Computed values

1. Sr2HfTcO6 in Fm-3m: hybrid DFT (HSE06) calculated smallest direct gap 2.65 eV
2. Y2Co3Ga in #194: DFT (r2SCAN) site-projected magnetic moment of Y -0.23 μ_B, site-projected magnetic moment of Co 1.76 μ_B
3. ScPt9In2 in P4/mmm: DFT (r2SCAN) reflectivity at 450 nm 65 %, reflectivity at 550 nm 61 %, reflectivity at 633 nm 63 %, reflectivity at 650 nm 62 %
4. CoRuAl2 in #123: DFT (r2SCAN) n(Co 3d) per atom summed over filled states 8.0, cobalt 3d band centre (filled states only, Fermi level at zero) -1.37 eV, n(Ru 4d) per atom summed over filled states 7.7, ruthenium 4d band centre (filled states only, Fermi level at zero) -2.32 eV, n(Al 3p) per atom summed over filled states 2.1, aluminum 3p band centre (filled states only, Fermi level at zero) -3.85 eV
5. FePdSbO6 in #163, 300 K: r2SCAN+U intragrain lattice thermal conductivity along a for a grain size of 100 nm 8.3 W/m-K, lattice thermal conductivity κ_L of an individual 100 nm crystallite along the b axis 8.3 W/m-K, grain-interior phonon thermal conductivity parallel to c at 100 nm grain size 6.8 W/m-K
6. C3H4CuN3S in #14: r2SCAN+rVV10 largest phonon frequency in the Brillouin zone 3259 cm^-1, average phonon frequency ⟨ω⟩ 986 cm^-1, Debye temperature from the first moment of the phonon density of states 1891 K, widest gap in the phonon density of states 1480 cm^-1, ZPVE 183.3 meV/atom, constant-volume specific heat capacity at 298 K 0.755 kJ/(kg K)
7. wurtzite-derived ZnSiN2, (001) biaxial strain, ε = -0.5%: MACE-MPA-0 (machine-learned potential) E_strain 0.736 meV/atom, average in-plane normal stress (+ tensile, − compressive) -2.236 GPa
8. Y6N3SeS2 in #12: DFT (r2SCAN) average QTAIM charge of Y 1.80 e, average QTAIM charge of N -2.07 e, average QTAIM charge of Se -1.47 e, average QTAIM charge of S -1.54 e
9. Ag4Au3Zn in #12: DFT (r2SCAN) real dielectric function ε_1(633 nm) -18, imaginary part of the dielectric function at 633 nm 5.5
10. Sc2VFe3 in #194: DFT (r2SCAN) heat of formation -0.12 eV/atom
11. Y3ZrRh4 in #123, (001) biaxial strain, ε = -1%: DFT (PBEsol) mean atomic volume 18.7 A^3/atom
12. GeSi3 in P-4m2, at 600 K: DFT (r2SCAN) third-order anharmonic force in classically sampled thermal configurations as a percent of the harmonic force 19, 4ph percentage of the scattering rate of heat-carrying modes 12, percentage of κ_lat carried by phonon coherences 0.00
13. LuScTe in #129: MACE-MPA-0 (machine-learned potential) lowest zone-center optical phonon frequency (negative if imaginary) 61.95 cm^-1
14. Ta5Pt in #12: r2SCAN+D3(BJ) heat of formation -0.29 eV/atom
15. Nb2Co3Ir3 in Pm: DFT (r2SCAN) heat of formation -0.38 eV/atom
16. BeS(100)/SrS(100) junction: r2SCAN+rVV10 work of interfacial separation 0.89 J/m^2, closest atomic contact across the interface 2.09 Å, interfacial dipole energy 2.01 eV
17. InSb(100) covered by OsAl2(001), fit 2: r2SCAN+rVV10 with HSE06 band edges barrier height for holes going from OsAl2 to InSb -0.643 eV, barrier height for electrons going from InSb to OsAl2 0.302 eV
18. Ni5SbTe2 in #139: r2SCAN+rVV10 mean atomic volume 16.9 A^3/atom
19. CaZnGa2 in #63: DFT (r2SCAN) incompressibility 59 GPa
20. Na3Fe(CO3)(PO4) in P21/m: r2SCAN+U n(Fe 3d) per atom summed over filled states 6.2, DOS-weighted average of E − E_VBM over occupied Fe 3d states -3.17 eV, n(C 2p) per atom summed over filled states 1.4, DOS-weighted average of E − E_VBM over occupied C 2p states -7.39 eV, n(P 3p) per atom summed over filled states 1.1, DOS-weighted average of E − E_VBM over occupied P 3p states -6.55 eV
21. 3R-MoTe2, I-for-Te substitution, Wyckoff position 3a (0, 0, 0.42): r2SCAN+rVV10 with HSE06 band edges (remark: further charges may be stable) N_unpaired (q = +1) 0.00, N_unpaired (q = 0) 1
22. Cu2InBS4 in #82, 600 K: DFT (r2SCAN) third-order anharmonic force in classically sampled thermal configurations as a percent of the harmonic force 26, 4ph percentage of the scattering rate of heat-carrying modes 22, percentage of κ_lat carried by phonon coherences 11
23. SrCa2Ag2Zn in #12: PET-OMAD-S (machine-learned potential) Hill shear modulus 18.91 GPa, Hill Young's modulus E_H 48.19 GPa, max. Γ phonon freq. (computed cell) 182.4 cm^-1, mixing enthalpy with respect to Cmmm Ca3Ag2Zn and Cmmm Sr3Ag2Zn 12.37 meV/atom, ν (Hill average) 0.275, longitudinal wave speed c_L in a polycrystal 3.526 km s⁻¹
24. InSCl in F-43m: r2SCAN+rVV10 mean atomic volume 24.9 A^3/atom